Computed values

CsRbMnCl₄ [P2₁/m, #11] by r2SCAN + SOC => magnetocrystalline anisotropy constant 0.0086 MJ/m³, MCA energy 0.012 meV per magnetic atom
FeAu2InO6 [C2/c] by r2SCAN + SOC => magnetocrystalline anisotropy constant 0.26 MJ/m³, MCA energy 0.20 meV per magnetic atom
MgMnGe [Pnma] by r2SCAN + SOC => magnetocrystalline anisotropy constant 0.13 MJ/m³, MCA energy 0.043 meV per magnetic atom
Mn₃Pd₅Sn₂ [R3̄m, #166] by r2SCAN + SOC => magnetocrystalline anisotropy constant -0.062 MJ/m³, MCA energy -0.021 meV per magnetic atom, spin contribution to the magnetization 0.63 T